Tl2O2ClI (Pmm2, #25), +3.6% biaxial strain in the (001) plane, other dimensions held by PBEsol+D3 => DOS near EF (about ±0.2 eV) 0.133 states/eV per atom
HZO (Pc, #7), La_{Zr}-Si_{Hf}, an ordered alloy by HSE06 hybrid DFT (remark: some electrons of Si_Hf(-2) may be the host's own) => binding energy Eb (n-type limit, EF = Ec, positive if bound) -0.48 eV